First-principles data

Ga₅PBi₂Sb₂ in R3m by PET-OMAD-S (machine-learned potential) → cell volume (hexagonal axes) 836.7 Å³, number of formula units Z 3
RbKBr₂ in R3̄m by r2SCAN+rVV10 → cell volume V (hexagonal axes) 449.8 Å³, number of atoms in the cell 12
ScCoC2 in P4/nmm by DFT-r2SCAN → cell volume 80.00 Å³, number of atoms in the cell 8
MgZr2Pd3 in P-3m1 by DFT-r2SCAN → cell volume 213.4 Å³, number of formula units Z 2
SnO₂ (tin(IV) oxide) in Cc by PET-MAD-S 1.6 (machine-learned potential) → volume of the conventional unit cell (24 atoms) 520.1 Å³
MoSi2-type Hf₂Cu by PET-OMAD-S (machine-learned potential) → volume of the conventional unit cell 109.0 Å³, number of atoms in the cell 6, volume per atom 18.16 Å³
Ti₂Mo₅ in R3̄m by DFT-PBEsol → unit cell volume (hexagonal axes, 21 atoms) 320.4 Å³, volume per atom 15.26 Å³
AsSI (arsenic sulfoiodide) in P2₁/m by HSE06+D3 → cell volume V (Z = 2) 179.2 Å³
TiZrSb in I4mm by r2SCAN+SOC → volume of the conventional unit cell 122.5 Å³, number of formula units Z 2
LiInZrSe3 in Cmcm by DFT-r2SCAN → cell volume V 592.3 Å³, number of formula units Z 4, volume per atom 24.68 Å³
TiAl₃O₆ in R3 by DFT-PBEsol → conventional cell volume (hexagonal axes) 272.0 Å³, number of formula units Z 3
InAlO3 in P63/mmc by PBEsol+D3(BJ) → conventional cell volume (Z = 2) 109.2 Å³
Li₃B₄O₆N in R3 by DFT-r2SCAN → conventional cell volume (hexagonal axes, Z = 3) 286.4 Å³
Ta₄SiC₂As in P6̄m2 by DFT-r2SCAN → volume of the conventional unit cell (8 atoms) 111.7 Å³
Ta₂Sn in P6₃/mmc by DFT-PBE → unit-cell volume 115.2 Å³, number of formula units Z 2, volume per atom 19.21 Å³
Rb₂ZnGeSe₄ in I4̄2m by DFT-r2SCAN → cell volume V (16 atoms) 455.6 Å³
SnSiO4 in P21212 by MACE-MPA-0 (machine-learned potential) → conventional cell volume (12 atoms) 119.9 Å³, volume per atom 9.988 Å³
GaAlSb₂ in Pmm2 by DFT-r2SCAN → unit cell volume (12 atoms) 349.9 Å³
SrCaBr₂ in R3̄m by DFT (LDA) → unit cell volume (hexagonal axes) 424.6 Å³, number of atoms in the cell 12, volume per atom 35.38 Å³
CoAl in P213 by EAM (force field) → volume of the conventional unit cell 87.69 Å³, number of atoms in the cell 8, volume per atom 10.96 Å³
Ga2PbBr6 in R3 by MACE-MPA-0+D3(BJ) (machine-learned potential) → unit cell volume (hexagonal axes) 903.6 Å³, number of atoms in the cell 27
CuSeS in P2₁3 by r2SCAN+rVV10 → volume of the conventional unit cell (Z = 4) 208.6 Å³, volume per atom 17.38 Å³
NiIrCo in P3m1 by DFT-PBEsol (remark: doubtful) → cell volume V 35.81 Å³, number of atoms in the cell 3
hcp copper by DFT (LDA) → conventional cell volume 21.79 Å³, number of atoms in the cell 2, volume per atom 10.90 Å³
Ca₄H₇F in P4̄3m by DFT-HSE06 → cell volume (Z = 1) 160.5 Å³, volume per atom 13.37 Å³
Nb₂PtTe₆ in C2/m by r2SCAN+D4 → cell volume (Z = 2) 484.4 Å³
TaNbO₄Cl₂ in P2₁/m by r2SCAN+rVV10 → unit cell volume 252.5 Å³, number of atoms in the cell 16
CoCuMo2 in P4/mmm by SevenNet-0 (machine-learned potential) → volume of the conventional unit cell 52.53 Å³, number of atoms in the cell 4
Zr₆Ir₂N in P2₁/c by DFT-r2SCAN → unit cell volume (18 atoms) 350.3 Å³, volume per atom 19.46 Å³
LuHO in P4/nmm by DFT-r2SCAN → unit cell volume (6 atoms) 59.52 Å³
Pt₄I₅Br₃ in P1 by DFT-PBEsol → cell volume V 365.8 Å³, number of formula units Z 1
Ag₂N₂C₂SO in Pm by rVV10 → cell volume V (Z = 1) 139.2 Å³, volume per atom 17.40 Å³